Rh3Te8 in R-3 by r2SCAN+rVV10 → σ_abs/V for a small spherical nanoparticle in water at λ = 400–700 nm 9.0 μm²/μm³, σ_abs/V for a small spherical nanoparticle in water at λ = 700–1350 nm 3.0 μm²/μm³
Rb2Au3Tl in Pmma by DFT-r2SCAN → bare plasma frequency ωpl 1.82 eV, √⟨v_F²⟩ 6.56 ×10⁵ m/s, ρ0λ product 101 ×10⁻¹⁶ Ω m², smallest intraband plasma frequency 1.46 eV, maximum plasma frequency 2.34 eV, ρλ product along the best axis 68.4 ×10⁻¹⁶ Ω m²
Y3RhIr2 in P4/mmm by DFT-r2SCAN → Bader partial charge averaged over Y sites 1.67 e, Bader partial charge averaged over Rh sites -1.50 e, Bader partial charge averaged over Ir sites -1.75 e
cubic AgIn5S8, Mg_{In} center, 4c site (0.25, 0.25, 0.25) by r2SCAN with HSE06 band edges (remark: further charges may be stable) → (+/-) charge transition level above the VBM 0.18 eV, (+/-) charge transition level below the CBM 0.76 eV
Fe2TaAl in P3m1 by DFT-r2SCAN → V/N 13.4 A^3/atom
Sc5InN6 in P4/mmm, -2% biaxial strain in the (001) plane by PET-MAD-S 1.6 (machine-learned potential) → V/N 11.2 A^3/atom
CaPtSiGe2 in I4mm, under biaxial strain of +2.4% in the (110) plane by PET-OMat-S (machine-learned potential) → softest optical mode frequency at q = 0 (negative if unstable) 82.32 cm⁻¹
LaCo2As2 in I4/mmm by DFT-r2SCAN → La 5d orbital occupancy per atom 2.3, La 4f orbital occupancy per atom 0.2, occupied La 4f band centre relative to EF -1.87 eV, Co 3d orbital occupancy per atom 7.9, occupied Co 3d band centre relative to EF -1.98 eV, As 4s orbital occupancy per atom 1.5